With SCAN, we obtain for Cs3AgAuI (space group I4/mmm, No. 139) (remark: doubtful: it includes the strain energy of another functional's geometry) a ΔHf of -0.7 eV atom⁻¹.